Computed values

rubidium sodium arsenide (RbNa$_5$As$_2$) (Immm) by HSEsol => magnetic moment 0.00 μB per formula unit